compound & space group & theory & result \\
\hline
Nb₂Se & P4/nmm & PBEsol+DMFT & electronic specific heat coefficient 4.644 mJ/(mol K²) \\
O₅Se₂ & P2₁/c & r2SCAN+rVV10 & vibrational entropy at 50 K 21.7 J/(mol K); vibrational entropy at 100 K 56.0 J/(mol K); vibrational entropy at 200 K 116.2 J/(mol K); vibrational entropy at 298 K 163.1 J/(mol K); vibrational entropy at 600 K 264.6 J/(mol K); vibrational entropy at 1000 K 348.6 J/(mol K) \\
Br₆I₃Na₂ & C2/c & r2SCAN+rVV10 & energy above the convex hull 48 meV/atom; energy of cohesion 2.06 eV atom⁻¹; DOS at the Fermi level 0.33 per eV per atom; bare linear specific-heat coefficient γb 8.5 mJ/(mol K²); volumetric mass density 3.99 g/cm3; spin-orbit-corrected formation energy per atom -0.656 eV atom⁻¹ \\
Ba₆O₈Zr & Fm3̄m & r2SCAN & Cv (T = 50 K) 102 J/(mol K); Cv (T = 100 K) 202 J/(mol K); Cv (T = 200 K) 302 J/(mol K); Cv (T = 298 K) 336 J/(mol K); Cv (T = 600 K) 363 J/(mol K); Cv (T = 1000 K) 370 J/(mol K) \\
Ir₂NiSi₆ & P3̄m1 & PBEsol+DMFT & electronic specific heat coefficient 5.211 mJ/(mol K²) \\
CeSiZn & P6̄m2 & r2SCAN & energy above the convex hull 18 meV/atom; energy of cohesion 4.03 eV atom⁻¹; DOS at the Fermi level 0.83 per eV per atom; bare linear specific-heat coefficient γb 5.85 mJ/(mol K²); volumetric mass density 5.99 g/cm3 \\
Ca₂O₄Rh & Cmmm & r2SCAN & energy above the convex hull 25 meV/atom; energy of cohesion 5.26 eV atom⁻¹; DOS at the Fermi level 0.16 per eV per atom; bare linear specific-heat coefficient γb 2.66 mJ/(mol K²); volumetric mass density 4.15 g/cm3 \\
Ba₆GeSn₂ & P6̄2m & r2SCAN & energy above the convex hull 35 meV/atom; energy of cohesion 3.20 eV atom⁻¹; DOS at the Fermi level 0.02 per eV per atom; bare linear specific-heat coefficient γb 0.45 mJ/(mol K²); volumetric mass density 4.94 g/cm3; spin-orbit-corrected formation energy per atom -0.692 eV atom⁻¹ \\